Compound  Symmetry  System  Functional  Result  measured
Zn4TeSSe2  Cm  -  HSE06@PBE  calculated minimum direct energy gap 1.767 eV  -
rhombohedral KHCl<sub>2</sub>  R-3m  -  HSE  calculated minimum direct energy gap 6.593 eV; VRH shear modulus G 2.30 GPa; polycrystalline Young's modulus (Hill) 6.47 GPa; elastic tensor component C<sub>11</sub> 13.67 GPa; elastic tensor component C<sub>12</sub> 8.20 GPa; elastic tensor component C<sub>13</sub> 9.90 GPa  -
rhombohedral NbSeSH  R3m  -4.5% strain applied along the [11-20] axis  DD-r²SCANH  calculated minimum direct energy gap 2.995 eV  -
rhombohedral Pb<sub>3</sub>MgSe<sub>2</sub>Te<sub>2</sub>  R3m  -  HSE  calculated minimum direct energy gap 1.027 eV  -
tetragonal CuIn<sub>2</sub>AsS<sub>2</sub>(1 0 0) surface  I-4m2  slab thickness = 8.1 Å  rev-vdW-DF2  calculated minimum direct energy gap 0.380 eV  -
tetragonal tin selenide SnSe(1 1 0) surface  I4/m  slab thickness = 12.1 Å  GW (G0W0@r²SCAN)  calculated minimum direct energy gap 2.461 eV  bulk SnSe (Pnma): smallest direct gap = 1.3 eV (bulk)
triclinic C<sub>28</sub>H<sub>30</sub>O<sub>2</sub>S<sub>2</sub>  P-1  4 GPa  HSE06+D3(BJ)  calculated minimum direct energy gap 1.333 eV  -
monoclinic C<sub>2</sub>H<sub>12</sub>Ga<sub>2</sub>N<sub>2</sub>  P2<sub>1</sub>/c  -  HSE12s  calculated minimum direct energy gap 6.142 eV  -